Computed values

C₇H₉AgF₄O₄S₂ [P-1, #2] by r2SCAN+rVV10 shifted to the HSE06 gap → refractive index n at 34° from [010] (λ = 589 nm) 1.65, refractive index n for 589 nm light polarised at 48° to the c axis 1.70, principal refractive index at 589 nm (38° from a) 1.77
CuNiCa₄ [C2/c, #15] by r²SCAN → Vzz at the Ni nucleus 1.72 ×10²¹ V/m², (Vxx − Vyy)/Vzz at the Ni site 0.09, absolute value of the nuclear quadrupole coupling constant of nickel 6.72 MHz, frequency of the uppermost Ni NQR line 3.36 MHz, Vzz at the Cu nucleus 1.74 ×10²¹ V/m², (Vxx − Vyy)/Vzz at the Cu site 0.10
YAs [Pm-3m], on the lattice of YSb by rMS-RPBEl → mean density of states in a window of roughly ±0.2 eV centred on EF 0.446 states/eV per atom
SnAg₂SbSe₄ [I4/mmm, #139] by r2SCAN+rVV10 → volume-normalised absorption cross-section of a small spherical particle in water over 400–700 nm 21 μm²/μm³, volume-normalised absorption cross-section of a small spherical particle in water over 700–1350 nm 5.3 μm²/μm³
Si5Ge3 [P-43m] by PET-OMat-S (machine-learned potential) → average κL at room temperature 78.60 W m⁻¹ K⁻¹, direction-averaged lattice contribution to the thermal conductivity at room temperature with every element isotopically pure 91.36 W m⁻¹ K⁻¹
Nb₂SiC [P6₃/mmc, #194] by SCAN → cell volume per atom 13.8 Å^3/atom
V2RhPt [Cmmm] by r²SCAN (remark: metallic, and in good metals electrons carry most of the heat) → Pugh's ratio B/G 1.90, vl 5.61 km/s, shear sound velocity 3.12 km/s, Debye velocity 3.48 km/s, θD 431 K, κL,min 1.1 W m⁻¹ K⁻¹
ZnLi₃ [P4/mmm, #123] by HSE12 (remark: doubtful: it relaxed to a cell whose proportions differ from the given one's by over 8%) → mean density of states in a window of roughly ±0.2 eV centred on EF 0.346 states/eV per atom, Fermi-surface average of vF 8.242 10⁵ m/s
Zr3Pd3Al2 [P63/mcm] by r²SCAN → Vzz at the Zr nucleus -2.77 ×10²¹ V/m², (Vxx − Vyy)/Vzz at the Zr site 0.28, absolute value of the nuclear quadrupole coupling constant of zirconium 11.8 MHz, frequency of the uppermost Zr NQR line 3.48 MHz, Vzz at the Pd nucleus -1.88 ×10²¹ V/m², (Vxx − Vyy)/Vzz at the Pd site 0.58
P63/mmc MoTe2(0001) on Pnma PbCl2(101) by r2SCAN+rVV10 with HSE06 band edges → hole barrier from MoTe₂ into PbCl₂ 2.33 eV
Au₃CuNi₂Pt₆Rh₄ [P1, #1] by HISS → computed band gap 0.00 eV
potassium rhodizonate (KC₃O₃) by r2SCAN with spin–orbit coupling (remark: The undoped crystal's own electrons and holes change the coefficient by 10 μV/K or more up to 10¹⁸ per cm³ at 900 K, and the second set's often at heavier doping and lower temperature too. Those values hang on the gap, and on giving electrons and holes the same relaxation time. r2SCAN usually makes a gap too narrow. HSE06 gives these bands a gap of 1.79 eV; The holes are so heavy that they may hop rather than move in bands, which the calculation assumes) → σaa/τ at zero doping and T = 900 K 0.0017 ×10¹⁸ per Ω m s, σb/τ (undoped, 900 K) 0.0017 ×10¹⁸ per Ω m s, conductivity-to-relaxation-time ratio (undoped, c direction, 900 K) 0.0022 ×10¹⁸ per Ω m s